Calculated properties

According to r2SCAN+rVV10, ordered Mg0.5Hg0.5Te [I-42d] has a ΔH_f of -0.58 eV per atom.
As measured, WSi2 (I4/mmm) has a density of 9.88 g/cm³ (tetragonal MoSi2 type). At the r²SCAN level, C11b WSi2 shows a density ρ of 9.90 g cm⁻³, a cohesive energy of the solid of 6.08 eV per atom and a DOS at E_F of 0.064 per eV per atom.
According to r²SCAN, Ce2(CN2)3 [C2/m] has a magnetization M of 0.18 μB per atom.
At the MEAM (force field) level, 10H-SiC [P3m1] (+1% biaxial strain in the (10-10) plane, other dimensions held) shows a ΔE vs. the undeformed cell of 3.552 meV atom⁻¹ and a mean in-plane normal stress in the tension-positive convention of 5.382 GPa.
At the r2SCAN with HSE06 band edges level, interstitial Rb in RbZr2(PO4)3 [R-3c] (remark: further charges may be stable) shows a (0/+) defect level above the top of the valence band of 5.04 eV and a (0/+) defect level below the bottom of the conduction band of 1.29 eV.
According to r2SCAN+U+rVV10 shifted to the HSE06 gap, ordered VOBr0.5Cl0.5 [Pmm2] has a real part of the refractive index for E ∥ a at 589 nm of 2.16, a refractive index along the b axis at 589 nm of 2.05 and a refractive index along the c axis at 589 nm of 2.07.
At the PBEsol+DMFT at 600 K with a fixed double counting level, Re6MnB3 [P63mc] (double counting: fixed, kelvin: 600) shows a spectral weight on magnetic ions normalised to the total at the poorer edge of the DMFT energy gap, assigned 0 if there is no gap or a broad band sets it of 0.00 %.
When UIr2 (Fd-3m) is measured, the band gap is 0 eV (a metal, no gap). According to r²SCAN, UIr2 intermetallic [Fd-3m] has a calculated E_g of 0.00 eV.